Calculated properties

Q: What does GGA-PBE give for Zr₃Si₃N₈ in R3̄m, #166?
A: The cell volume V (hexagonal axes, 42 atoms) is 465.5 Å³ and the volume per atom is 11.08 Å³.

Task: estimate the DFT-LDA result for the platinum sulfide PtS₂ in P6₃mc, #186.
Answer: volume of the unit cell 109.1 Å³ and number of formula units Z 2

Q: What does GGA-PBEsol give for GaAl₂BSb₄ in P3m1, #156?
A: The unit cell volume is 209.7 Å³ and the number of formula units Z is 1.

Q: What does r2SCAN meta-GGA give for CaIn₂S₃O in Cm, #8?
A: The unit-cell volume is 297.1 Å³, the number of formula units Z is 2 and the volume per atom is 21.22 Å³.

Task: estimate the GGA-PBE result for Cs₂SiS₃ in C2/m, #12.
Answer: unit-cell volume 842.4 Å³ and number of formula units Z 4

Task: estimate the r2SCAN meta-GGA result for BaSr2Te3 in C2/c.
Answer: unit cell volume 955.9 Å³, number of atoms in the cell 24 and volume per atom 39.83 Å³

Task: estimate the HSE06 hybrid DFT result for CuTi2SbP2 in Pmm2.
Answer: conventional cell volume 95.60 Å³ and number of formula units Z 1

Q: What does r2SCAN meta-GGA give for Be₂SnSiAs₄ in Pc, #7?
A: The conventional cell volume is 329.6 Å³, the number of formula units Z is 2 and the volume per atom is 20.60 Å³.

Q: What does r2SCAN+U give for the barium magnesium cobalt fluoride BaMgCo₂F₈ in P1̄, #2?
A: The unit cell volume (12 atoms) is 169.7 Å³.

Task: estimate the r2SCAN meta-GGA result for the thorium tin nitride ThSnN₃ in Pbam, #55.
Answer: cell volume 300.6 Å³ and number of formula units Z 4

Q: What does r2SCAN meta-GGA give for intermetallic TaTiRu₂ in P4/mmm, #123?
A: The unit cell volume (Z = 1) is 60.10 Å³.

Q: What does r2SCAN meta-GGA give for the strontium zinc silicide Sr₂ZnSi₃ in Fmmm, #69?
A: The cell volume (Z = 8) is 1110 Å³.